Formula; Symmetry; Theory; Remark; Formation energy referenced to the R-3m phases of ScInTe2 and ScTlTe2 [meV atom⁻¹]
Sc3TlIn2Te6; C2/m; MS2; doubtful: it includes the strain energy of another functional's geometry; 0.765